Task: estimate the PET-OMat-S (machine-learned potential) result for T2-MgAl<sub>2</sub>C<sub>2</sub>.
Answer: volume of the conventional unit cell 57.70 Å³, number of formula units Z 1 and volume per atom 11.54 Å³

Q: What does r2SCAN give for ThHfC<sub>2</sub> (No. 166)?
A: The volume of the conventional unit cell (hexagonal axes) is 188.5 Å³ and the number of atoms in the cell is 12.

Q: What does HSE06 give for Ca<sub>2</sub>ZnSn (No. 123)?
A: The volume of the conventional unit cell is 108.3 Å³, the number of atoms in the cell is 4 and the volume per atom is 27.06 Å³.

Q: What does HSE06 give for Tl4Pt2S2TeSe (Cm)?
A: The volume of the conventional unit cell (20 atoms) is 542.7 Å³ and the volume per atom is 27.14 Å³.

Q: What does Tersoff (force field) give for GeSi3 (Fmm2)?
A: The volume of the conventional unit cell (16 atoms) is 350.9 Å³.

Task: estimate the r2SCAN0 result for pyrochlore Nd<sub>2</sub>Sn<sub>2</sub>O<sub>7</sub>.
Answer: volume of the conventional unit cell 1174 Å³ and number of atoms in the cell 88

Q: What does SevenNet-l3i5 (machine-learned potential) give for ZrGe<sub>2</sub> (No. 11)?
A: The volume of the conventional unit cell is 111.4 Å³, the number of atoms in the cell is 6 and the volume per atom is 18.56 Å³.

Q: What does PET-OMat-S+D3(BJ) (machine-learned potential) give for ScSF (Pnma)?
A: The volume of the conventional unit cell is 191.9 Å³ and the number of atoms in the cell is 12.

Q: What does r2SCAN+rVV10 give for Pt<sub>2</sub>Bi (No. 194)?
A: The volume of the conventional unit cell (Z = 2) is 112.8 Å³.

Q: What does HSE06 give for W<sub>3</sub>Rh<sub>2</sub>Pt (No. 156)?
A: The volume of the conventional unit cell is 89.83 Å³ and the number of atoms in the cell is 6.

Task: estimate the PET-OMat-S (machine-learned potential) result for thiospinel NiRh<sub>2</sub>S<sub>4</sub>.
Answer: volume of the conventional unit cell (Z = 8) 917.9 Å³

Q: What does SevenNet-l3i5 (machine-learned potential) give for YAuInAl4 (P4/mmm)?
A: The volume of the conventional unit cell is 141.1 Å³ and the number of atoms in the cell is 7.

Task: estimate the PBEsol result for Co<sub>2</sub>Sn<sub>3</sub> (No. 116).
Answer: volume of the conventional unit cell 350.0 Å³ and number of atoms in the cell 20

Task: estimate the PBE result for RbSrLaMoO<sub>6</sub> (No. 216).
Answer: volume of the conventional unit cell 640.2 Å³, number of atoms in the cell 40 and volume per atom 16.01 Å³

Task: estimate the r2SCAN result for CrTi<sub>3</sub>N<sub>4</sub> (No. 221).
Answer: volume of the conventional unit cell (8 atoms) 74.72 Å³

Task: estimate the r2SCAN result for Sr2HgPAs (Cmc21).
Answer: volume of the conventional unit cell (20 atoms) 560.8 Å³

Q: What does BEEF-vdW give for Cs<sub>5</sub>KAs<sub>2</sub> (No. 187)?
A: The volume of the conventional unit cell is 408.9 Å³ and the number of formula units Z is 1.

Q: What does r2SCAN give for L10 NiFe (P4/mmm)?
A: The volume of the conventional unit cell (Z = 1) is 22.32 Å³.

Q: What does r2SCAN give for LaPd<sub>2</sub>Ge<sub>2</sub> (No. 139)?
A: The volume of the conventional unit cell is 194.8 Å³, the number of formula units Z is 2 and the volume per atom is 19.48 Å³.

Task: estimate the PBE result for CaBe<sub>2</sub>Ge<sub>2</sub> (No. 129).
Answer: volume of the conventional unit cell 160.3 Å³ and number of formula units Z 2

Task: estimate the r2SCAN+rVV10 result for Li6Mg5In4Cl20 (I4/mmm).
Answer: volume of the conventional unit cell 1558 Å³ and number of atoms in the cell 70

Q: What does PET-OMAD-S+D3(BJ) (machine-learned potential) give for ICl<sub>3</sub> (No. 2)?
A: The volume of the conventional unit cell (8 atoms) is 221.0 Å³ and the volume per atom is 27.63 Å³.

Q: What does PET-OMat-S (machine-learned potential) give for Ba2AuP (R3m)?
A: The volume of the conventional unit cell (hexagonal axes, 12 atoms) is 455.4 Å³.

Q: What does PBEsol give for Na<sub>2</sub>LiTbCl<sub>6</sub> (No. 146)?
A: The volume of the conventional unit cell (hexagonal axes, Z = 3) is 726.0 Å³ and the volume per atom is 24.20 Å³.

Task: estimate the r2SCAN result for Ag<sub>2</sub>HfSiO<sub>5</sub> (No. 63).
Answer: volume of the conventional unit cell (Z = 4) 462.6 Å³

Q: What does r2SCAN give for TiCoGe (No. 189)?
A: The volume of the conventional unit cell is 122.9 Å³ and the number of atoms in the cell is 9.

Q: What does r2SCAN give for cubic InN?
A: The volume of the conventional unit cell (Z = 4) is 125.0 Å³.

Q: What does PBE give for Ta<sub>2</sub>Nb<sub>2</sub>VMoN<sub>6</sub> (No. 174)?
A: The volume of the conventional unit cell (12 atoms) is 134.1 Å³.

Task: estimate the PBE result for delafossite AgCoO2 (R-3m).
Answer: volume of the conventional unit cell (hexagonal axes, Z = 3) 135.0 Å³ and volume per atom 11.25 Å³

Q: What does r2SCAN+D3 give for Nowotny chimney-ladder Mn<sub>15</sub>Si<sub>26</sub>?
A: The volume of the conventional unit cell is 1881 Å³ and the number of atoms in the cell is 164.

Task: estimate the PBEsol result for alpha-quartz-type GaAsO<sub>4</sub>.
Answer: volume of the conventional unit cell 249.3 Å³ and number of atoms in the cell 18

Task: estimate the r2SCAN result for Pb2YSbO6 (Fm-3m).
Answer: volume of the conventional unit cell 578.8 Å³ and number of atoms in the cell 40